Calculated properties

FeCoTe4 (P2/m)
functional: r2SCAN+rVV10
unit-cell volume (Z = 1): 141.3 Å³

GaB2P2Sb (P3m1)
functional: r²SCAN
unit cell volume (Z = 1): 99.99 Å³